| Crystal | Symmetry | System | Theory | High-frequency dielectric constant in the independent-particle approximation with spin-orbit coupling |
|---|---|---|---|---|
| Mg3SbN | Pm-3m | gap: HSE06, wavelength: 589, thickness: 500 | PBE with spin-orbit coupling, by independent particles and with the shift to HSE06's gap | 11.52 |